Within GGA-PBEsol, Zn<sub>5</sub>Cd<sub>2</sub>S<sub>4</sub>Se<sub>3</sub> (R3m, #160) is found to have a cell volume (hexagonal axes, 42 atoms) of 925.7 Å³.
Within MACE-MPA-0 (machine-learned potential), AlRh<sub>2</sub>Mo (I4/mmm, #139) is found to have a conventional cell volume of 114.0 Å³ and a number of formula units Z of 2.
Ga<sub>5</sub>InPAs<sub>5</sub> (P3m1, #156) was studied in PET-MAD-S 1.6 (machine-learned potential), where its unit cell volume equals 279.6 Å³ and its number of atoms in the cell equals 12.
LaAlN2 (Pna21) was studied in r²SCAN, where its conventional cell volume equals 240.0 Å³, its number of formula units Z equals 4 and its volume per atom equals 15.00 Å³.
Within GGA-PBEsol, BaVZnF6 (P312) is found to have a cell volume of 140.6 Å³ and a number of formula units Z of 1.
Ba<sub>3</sub>Ca<sub>2</sub>P<sub>3</sub>O<sub>12</sub>F (P6<sub>3</sub>/m, #176) was studied in r²SCAN, where its unit-cell volume equals 624.1 Å³, its number of formula units Z equals 2 and its volume per atom equals 14.86 Å³.
YAl2N3 (Imm2) was studied in r²SCAN+rVV10, where its unit cell volume (Z = 2) equals 150.0 Å³ and its volume per atom equals 12.50 Å³.
Within r²SCAN+rVV10, Ag3BiTe4 (C2/m) is found to have a cell volume (Z = 2) of 434.9 Å³.
Al<sub>6</sub>Ga<sub>2</sub>GdLa (Amm2, #38) was studied in HISS, where its conventional cell volume equals 400.8 Å³, its number of formula units Z equals 2 and its volume per atom equals 20.04 Å³.
Within WC, zinc silicon nitride (P3m1, #156) is found to have a cell volume (Z = 1) of 41.99 Å³ and a volume per atom of 10.50 Å³.
K3Ti3N5 (Cmc21) was studied in HSE, where its volume of the conventional unit cell equals 1388 Å³ and its number of atoms in the cell equals 88.
Within GGA-PBE, Ni<sub>9</sub>LaSi<sub>4</sub> (I4/mcm, #140) is found to have a cell volume (Z = 4) of 704.5 Å³ and a volume per atom of 12.58 Å³.
Within GGA-PBE, FeNbF6 (Fm-3m) is found to have a conventional cell volume (Z = 4) of 530.6 Å³.
Within PET-OMat-S (machine-learned potential), Al<sub>2</sub>In<sub>2</sub>N<sub>3</sub>As (Cm, #8) is found to have a volume of the unit cell (16 atoms) of 256.6 Å³.
Within GGA-PBEsol, PtTiSi<sub>2</sub> (Pm, #6) is found to have a unit-cell volume of 242.6 Å³ and a number of atoms in the cell of 16.
Within r²SCAN, V2GeAs (P21/m) is found to have a conventional cell volume of 127.7 Å³ and a number of atoms in the cell of 8.